Computed values

Formula  Method  Remark  Result  experimental value
YCu₅ contact to 3C-SiC(110)  r²SCAN with HSE06 band edges  this method failed its lab check  n-type Schottky barrier 0.76 eV; p-type Schottky barrier 1.46 eV  -
LaCu₂ contact to GaN(101̄0)  r²SCAN with HSE06 band edges  this method failed its lab check  n-type Schottky barrier 1.01 eV; p-type Schottky barrier 2.14 eV  -
Hf contact to 6H-SiC(0001̄)  r²SCAN with HSE06 band edges  this method failed its lab check  n-type Schottky barrier 0.47 eV; p-type Schottky barrier 2.44 eV  Hf on SiC (6H): Schottky barrier for electrons = 0.97 eV (n-type, I-V)
Ti contact to CdS(0001)  r²SCAN with HSE06 band edges  this method failed a lab check: a barrier's change between two contacts on one III–V crystal; this method failed a lab check: a barrier's change between two nitrides or other such compounds on Si or Ge  n-type Schottky barrier -0.37 eV; p-type Schottky barrier 2.54 eV  Ti on CdS: Schottky barrier for electrons = 0.84 eV (n-type)
HfB₂ contact to CdZnTe₂(110)  r²SCAN with HSE06 band edges  this method failed a lab check: a barrier's change between two contacts on one III–V crystal; this method failed a lab check: a barrier's change between two nitrides or other such compounds on Si or Ge  n-type Schottky barrier 0.449 eV; p-type Schottky barrier 1.03 eV  -
Pd(111) coating on TiO2-terminated SrTiO₃(001) (cubic perovskite type)  r²SCAN+rVV10 with HSE06 band edges  -  n-type Schottky barrier 0.86 eV  -
Na on BAs(110)  r²SCAN with HSE06 band edges  this method failed a lab check: a barrier's change between two contacts on one III–V crystal; this method failed a lab check: a barrier's change between two nitrides or other such compounds on Si or Ge  n-type Schottky barrier 1.29 eV; p-type Schottky barrier 0.475 eV  -
VRh on Si(111)  r²SCAN with HSE06 band edges  this method failed its lab check  n-type Schottky barrier 0.41 eV; p-type Schottky barrier 0.71 eV  -
single-layer arsenene supported on 1T-TaS₂  r²SCAN+rVV10 with HSE06 band edges  this method failed a lab check: a barrier's change between two contacts, against spectra  n-type Schottky barrier 1.31 eV; p-type Schottky barrier 0.795 eV  -
La(001) coating on Hf-terminated SrHfO₃(010) (orthorhombic perovskite type)  r²SCAN+rVV10 with HSE06 band edges  -  n-type Schottky barrier 0.81 eV  -
amorphous Zr0.6Si0.4O2 on InGaAs2  r²SCAN with hybrid band edges  a learned potential made the glass; this method failed its lab check  conduction-band offset ΔEc (Zr₀.₆Si₀.₄O₂ minus InGaAs₂) 3.076 eV; valence-band offset ΔEv (barrier for holes from InGaAs₂ into Zr₀.₆Si₀.₄O₂) 3.131 eV  -
film of cubic Laves phase HfMo₂(111) on cubic InSb(111)A  r²SCAN+rVV10 with HSE06 band edges  this method failed a lab check: a barrier's change between two metals on one substrate  n-type Schottky barrier -0.02 eV  -